First-principles data

Task: estimate the r²SCAN result for Sn2Ga3NiY3 [P-62m].
Answer: ρλ along the worst axis 20.4 ×10⁻¹⁶ Ω m²

Q: What does r2SCAN+U give for V2MnCdO7 [C2]?
A: The magnetic moment is 0.00 μB per atom.